r2SCAN predicts that K4Li2AlGaP4 [I222] has a volume of the conventional unit cell of 552.5 Å³, a number of atoms in the cell of 24 and a volume per atom of 23.02 Å³. LDA gives Pt2NiGa [P4/mmm] a volume of the conventional unit cell of 52.87 Å³, a number of atoms in the cell of 4 and a volume per atom of 13.22 Å³. HSE06+D3(BJ) gives C8H7BrO2 [P-1] a volume of the conventional unit cell (36 atoms) of 386.1 Å³. PET-MAD-S 1.6 (machine-learned potential) gives KPdF3 [Pm-3m] a volume of the conventional unit cell (5 atoms) of 76.37 Å³. r2SCAN gives Cu2B2SeS3 [C2] a volume of the conventional unit cell of 235.5 Å³, a number of atoms in the cell of 16 and a volume per atom of 14.72 Å³. r2SCAN gives YFe4Sb2 [P4_2/mnm] a volume of the conventional unit cell of 247.8 Å³ and a number of atoms in the cell of 14. r2SCAN predicts that tetragonal YNbO4 [I41/a] has a volume of the conventional unit cell (Z = 4) of 296.7 Å³. MACE-MPA-0 (machine-learned potential) predicts that Ti4Zr2CoRh5 [I4/mmm] has a volume of the conventional unit cell (24 atoms) of 376.9 Å³ and a volume per atom of 15.70 Å³. PBE gives alpha-NiS [P63/mmc] a volume of the conventional unit cell of 53.50 Å³ and a number of atoms in the cell of 4. PBEsol predicts that Ba4O3 [P-43m] has a volume of the conventional unit cell of 214.3 Å³ and a number of atoms in the cell of 7. HSE06 gives Nb2MoAu2 [I4/mmm] a volume of the conventional unit cell (10 atoms) of 169.6 Å³ and a volume per atom of 16.96 Å³. RPBE predicts that LaYTi2O6 [Fm-3m] has a volume of the conventional unit cell (40 atoms) of 495.5 Å³. r2SCAN+rVV10 gives CsAsH2 [Pmmn] a volume of the conventional unit cell (8 atoms) of 217.5 Å³. r2SCAN gives Lu2Te4O11 [C2/c] a volume of the conventional unit cell (Z = 4) of 960.8 Å³. PBE gives K2CuNbSe4 [Fddd] a volume of the conventional unit cell (64 atoms) of 1949 Å³. PBE predicts that CoRuF6 [P312] has a volume of the conventional unit cell of 137.9 Å³, a number of formula units Z of 1 and a volume per atom of 17.24 Å³. PBE gives hafnium silicate [Pmmm] a volume of the conventional unit cell (Z = 2) of 127.4 Å³. HSE06+D3 predicts that Ge2Ga2Bi2SeS [Pm] has a volume of the conventional unit cell of 224.4 Å³ and a number of formula units Z of 1. PBEsol gives NaLiMgS2 [I-4m2] a volume of the conventional unit cell (Z = 2) of 200.6 Å³ and a volume per atom of 20.06 Å³. PBEsol gives Ti2TaCrN3 [C2/m] a volume of the conventional unit cell (14 atoms) of 144.0 Å³. PBEsol gives Mg4STe3 [Pmn2_1] a volume of the conventional unit cell of 484.3 Å³ and a number of formula units Z of 2. r2SCAN+U gives CoVO4 [Cc] a volume of the conventional unit cell of 223.9 Å³ and a number of atoms in the cell of 24. r2SCAN+U gives nickel nitrate [P2_1/c] a volume of the conventional unit cell of 191.2 Å³ and a number of formula units Z of 2. PBEsol predicts that tin triphosphide [R-3m] has a volume of the conventional unit cell (hexagonal axes, Z = 6) of 486.7 Å³. r2SCAN+rVV10 gives CuTi4Se8 [C2/m] a volume of the conventional unit cell (26 atoms) of 530.4 Å³. r2SCAN gives ScNb2Zn [P4/mmm] a volume of the conventional unit cell (4 atoms) of 71.77 Å³ and a volume per atom of 17.94 Å³. r2SCAN gives niobium monoboride [I4_1/amd] a volume of the conventional unit cell (16 atoms) of 182.7 Å³. r2SCAN gives CrB-type ZrAl [Cmcm] a volume of the conventional unit cell of 157.0 Å³ and a number of formula units Z of 4. vdW-DF predicts that HfNb2TaC4 [P2/m] has a volume of the conventional unit cell (8 atoms) of 94.88 Å³ and a volume per atom of 11.86 Å³. r2SCAN+D3(BJ) predicts that ZrPtSSe3 [Cm] has a volume of the conventional unit cell of 271.4 Å³ and a number of formula units Z of 2. HSE06 predicts that NbAlN2 [I41/amd] has a volume of the conventional unit cell of 152.8 Å³ and a number of atoms in the cell of 16. HSE06 predicts that Cu2Si [Fm-3m] has a volume of the conventional unit cell (Z = 4) of 169.6 Å³.